DFT results

PBEsol run on Zn8SeTe7 (Fmm2) finished: unit cell volume = 1738 Å³, number of formula units Z = 4, volume per atom = 27.16 Å³
MACE-MPA-0 (machine-learned potential) run on alpha-elemental tin finished: unit cell volume (8 atoms) = 286.4 Å³
PET-OMat-S (machine-learned potential) run on La1 Ni7 O12 (Im-3, no. 204) finished: unit cell volume (40 atoms) = 397.8 Å³
LDA run on Ag1 Al3 Co2 (P4/mmm, no. 123) finished: unit cell volume = 74.50 Å³, number of formula units Z = 1
PBE run on N3 Nb1 Ta2 (P-62m, no. 189) finished: unit cell volume = 139.0 Å³, number of formula units Z = 2
r2SCAN run on spinel MnSc2S4 finished: unit cell volume (Z = 8) = 1194 Å³
PET-OMAD-S+D3(BJ) (machine-learned potential) run on Rb4 Se1 Te3 (Pm, no. 6) finished: unit cell volume (8 atoms) = 266.0 Å³
LDA run on δ-zirconium(II) hydride (Fm-3m, no. 225) finished: unit cell volume (12 atoms) = 105.4 Å³